DFT results

formula & space group & system & theory & strain normal to the (0001) plane [%] \\
\hline
Ni₇Ge & P6̄m2 & +3.6% biaxial strain in the (0001) plane & DFT (PBEsol) & -2.794 \\